DFT results

r2SCAN+rVV10 predicts that mercury substituting for gallium in Ti2GaN in No. 194 (sublattice concentration 1/8) has a density of states within about 0.4 eV of the Fermi energy of 0.417 states/eV per atom. HSE predicts that gallium substituting for boron (5-fold site) in Sr3Rh8B6 in No. 69 (sublattice concentration 1/12) has a density of states within about 0.4 eV of the Fermi energy of 0.212 states/eV per atom. BEEF-vdW predicts that Zr3GaO in No. 63 has a density of states within about 0.4 eV of the Fermi energy of 0.591 states/eV per atom. rVV10 gives MoTaSeTe3 in No. 156 a density of states within about 0.4 eV of the Fermi energy of 0.480 states/eV per atom, a near-E_F spin polarization of -1.66 % and a maximum site-projected spin moment of 0.193 μB. MN15-L gives a neutral interstitial nitrogen atom in Ta4AlS8 in No. 119 (periodic cell with 26 atoms) a density of states within about 0.4 eV of the Fermi energy of 0.272 states/eV per atom. BEEF-vdW gives HfTi3Pt6Ni6 in No. 42 (remark: doubtful: the average over energy may be far from the value at the Fermi level itself, and can even change the other way) a density of states within about 0.4 eV of the Fermi energy of 0.614 states/eV per atom. GGA-PBEsol gives a neutral C vacancy (next to 3 Cr and 3 Ta) in TaCr3Al2C2 in P3m1 (32-atom cell) a density of states within about 0.4 eV of the Fermi energy of 0.703 states/eV per atom. GGA-PBEsol predicts that Pt substituting for Co (11-fold site) in CuCo2Sn2 in P2/c (1 in 12) (remark: doubtful: it relaxed to a cell whose proportions differ from the given one's by over 8%) has a density of states within about 0.4 eV of the Fermi energy of 0.689 states/eV per atom, a near-E_F spin polarization of -9.81 %, a net magnetic moment of the simulation cell (spin only) of 2.547 μB and a maximum site-projected spin moment of 0.378 μB. rVV10 gives Sn4S3SeTe4 in P3m1 a density of states within about 0.4 eV of the Fermi energy of 0.477 states/eV per atom, a Hill-averaged shear modulus G_H of 9.94 GPa, a polycrystalline Young's modulus (Hill) of 27.25 GPa, an elastic constant C11 of 64.19 GPa, an elastic constant C12 of 39.22 GPa and an elastic constant C13 of 24.73 GPa. WC predicts that Sc2Au3Cu in No. 99 has a density of states within about 0.4 eV of the Fermi energy of 0.350 states/eV per atom. r²SCAN predicts that Ge5Si2C in Pm has a density of states within about 0.4 eV of the Fermi energy of 0.090 states/eV per atom. WC gives Nb5Cu4Si4 in No. 87 a density of states within about 0.4 eV of the Fermi energy of 0.342 states/eV per atom.